[DFT-HSE06] a-Si0.4286N0.5714, S dopant on a Si site (S_Si) (remark: this method failed its lab check in oxides; a learned potential made the glass): standard deviation over sites of the +2/+1 transition level above the valence band edge = 0.44 eV, standard deviation over sites of the +1/0 transition level above the valence band edge = 0.41 eV, standard deviation over sites of the 0/-1 transition level above the valence band edge = 0.18 eV, standard deviation over sites of the +2/0 transition level above the valence band edge = 0.38 eV